First-principles data

Ca5Pd2Bi (space group I4/mcm), (001) surface
functional: DFT-r2SCAN
r2SCAN molecular adsorption energy of H₂S: -0.70 eV